Simulation summary

compound  space group  theory  result
AgCu3Mn4O12  Im-3  r²SCAN+U  convex hull distance ΔE_hull 62 meV atom⁻¹; DOS at EF 0.46 per eV per atom; bare Sommerfeld coefficient 21.4 mJ/(mol K²); theoretical density 6.30 g cm⁻³
Cs3Pb2Br9  P-3m1  r²SCAN+rVV10  convex hull distance ΔE_hull 25 meV atom⁻¹; cohesion energy 2.92 eV per atom; DOS at EF 0.09 per eV per atom; bare Sommerfeld coefficient 2.8 mJ/(mol K²); theoretical density 4.96 g cm⁻³; formation energy E_f calculated with spin–orbit coupling (SOC) -1.325 eV per atom
Sc3CoRh2  P4/mmm  DFT-r2SCAN  convex hull distance ΔE_hull 0.0 meV atom⁻¹; cohesion energy 5.43 eV per atom; DOS at EF 0.31 per eV per atom; bare Sommerfeld coefficient 4.38 mJ/(mol K²); theoretical density 6.82 g cm⁻³
BaCuGa3  I4mm  DFT-r2SCAN  convex hull distance ΔE_hull 46 meV atom⁻¹; cohesion energy 3.28 eV per atom; DOS at EF 0.40 per eV per atom; bare Sommerfeld coefficient 4.65 mJ/(mol K²); theoretical density 6.40 g cm⁻³
V10Ga6N  P-31m  DFT-r2SCAN  convex hull distance ΔE_hull 0.0 meV atom⁻¹; cohesion energy 4.47 eV per atom; DOS at EF 0.43 per eV per atom; bare Sommerfeld coefficient 17.2 mJ/(mol K²); theoretical density 6.97 g cm⁻³
La4NiIr  C2/m  DFT-r2SCAN  convex hull distance ΔE_hull 35 meV atom⁻¹; cohesion energy 5.00 eV per atom; DOS at EF 0.89 per eV per atom; bare Sommerfeld coefficient 12.60 mJ/(mol K²); theoretical density 6.93 g cm⁻³; formation energy E_f calculated with spin–orbit coupling (SOC) -0.405 eV per atom
Ba2Pt4Ga3Al  P-4m2  DFT-r2SCAN  convex hull distance ΔE_hull 66 meV atom⁻¹; cohesion energy 4.78 eV per atom; DOS at EF 0.49 per eV per atom; bare Sommerfeld coefficient 11.5 mJ/(mol K²); theoretical density 10.21 g cm⁻³; formation energy E_f calculated with spin–orbit coupling (SOC) -0.864 eV per atom
Y3SnS2  Immm  DFT-r2SCAN  convex hull distance ΔE_hull 55 meV atom⁻¹; cohesion energy 5.36 eV per atom; DOS at EF 0.31 per eV per atom; bare Sommerfeld coefficient 4.44 mJ/(mol K²); theoretical density 5.12 g cm⁻³; formation energy E_f calculated with spin–orbit coupling (SOC) -1.775 eV per atom
Ta10Ge6B  P-31m  DFT-r2SCAN  convex hull distance ΔE_hull 0.0 meV atom⁻¹; cohesion energy 6.89 eV per atom; DOS at EF 0.37 per eV per atom; bare Sommerfeld coefficient 14.8 mJ/(mol K²); theoretical density 13.95 g cm⁻³; formation energy E_f calculated with spin–orbit coupling (SOC) -0.486 eV per atom
SrAuIn2  Cmcm  DFT-r2SCAN  convex hull distance ΔE_hull 5 meV atom⁻¹; cohesion energy 3.14 eV per atom; DOS at EF 0.31 per eV per atom; bare Sommerfeld coefficient 2.92 mJ/(mol K²); theoretical density 8.37 g cm⁻³; formation energy E_f calculated with spin–orbit coupling (SOC) -0.649 eV per atom
YAl8  I4/mmm  DFT-r2SCAN  convex hull distance ΔE_hull 123 meV atom⁻¹; cohesion energy 3.74 eV per atom; DOS at EF 0.41 per eV per atom; bare Sommerfeld coefficient 8.64 mJ/(mol K²); theoretical density 3.17 g cm⁻³
Y4PTe2Se  P2/m  r²SCAN+rVV10  convex hull distance ΔE_hull 8 meV atom⁻¹; cohesion energy 5.41 eV per atom; DOS at EF 0.37 per eV per atom; bare Sommerfeld coefficient 6.88 mJ/(mol K²); theoretical density 5.75 g cm⁻³; formation energy E_f calculated with spin–orbit coupling (SOC) -1.830 eV per atom
Li5CmO5  C2/m  DFT-r2SCAN  convex hull distance ΔE_hull 33 meV atom⁻¹; cohesion energy 4.52 eV per atom; DOS at EF 0.28 per eV per atom; bare Sommerfeld coefficient 0.79 ×10⁻⁴ k_B/K per atom; theoretical density 5.02 g cm⁻³; net magnetic moment 5 μB per formula unit
Ta2NbIr3  Imma  DFT-r2SCAN  convex hull distance ΔE_hull 0.0 meV atom⁻¹; cohesion energy 7.93 eV per atom; DOS at EF 0.67 per eV per atom; bare Sommerfeld coefficient 9.42 mJ/(mol K²); theoretical density 17.92 g cm⁻³; formation energy E_f calculated with spin–orbit coupling (SOC) -0.646 eV per atom
CaLaAl  C2/m  DFT-r2SCAN  convex hull distance ΔE_hull 69 meV atom⁻¹; cohesion energy 3.46 eV per atom; DOS at EF 0.45 per eV per atom; bare Sommerfeld coefficient 3.18 mJ/(mol K²); theoretical density 3.69 g cm⁻³
V8Zn  I4/mmm  DFT-r2SCAN  convex hull distance ΔE_hull 13 meV atom⁻¹; cohesion energy 4.32 eV per atom; DOS at EF 1.04 per eV per atom; bare Sommerfeld coefficient 22.05 mJ/(mol K²); theoretical density 6.47 g cm⁻³